First-principles data

1. Ni2Pd8Zn (C2/m): r²SCAN + SOC orbital magnetic moment of nickel with spins along the b axis 0.070 μB
2. tetragonal Mn3FePd12 (No. 123): r²SCAN + SOC orbital moment of Fe for c-axis magnetisation 0.050 μB
3. orthorhombic Ti4Co3Cu (No. 47): r²SCAN + SOC orbital magnetic moment of copper with spins along the b axis 0.005 μB
4. cubic MgCoNiAl (No. 216): r²SCAN + SOC orbital moment of Co for c-axis magnetisation 0.040 μB
5. trigonal Ni2H (No. 164): r²SCAN + SOC orbital moment of Ni for c-axis magnetisation 0.038 μB, m_orb(Ni) for M ∥ a 0.035 μB
6. VCoRh2 (P4/mmm): r²SCAN + SOC orbital moment of Co for c-axis magnetisation 0.071 μB, m_orb(V) for M ∥ a -0.016 μB, m_orb(Co) for M ∥ a 0.093 μB
7. NbFeRh6 (P4/mmm): r²SCAN + SOC orbital moment of Nb for c-axis magnetisation -0.005 μB
8. VCrIrPt (Pmmm): r²SCAN + SOC orbital magnetic moment of vanadium with spins along the b axis -0.007 μB, orbital magnetic moment of chromium with spins along the b axis 0.048 μB, orbital magnetic moment of platinum with spins along the b axis -0.005 μB, orbital moment of V for c-axis magnetisation -0.019 μB, orbital moment of Cr for c-axis magnetisation 0.035 μB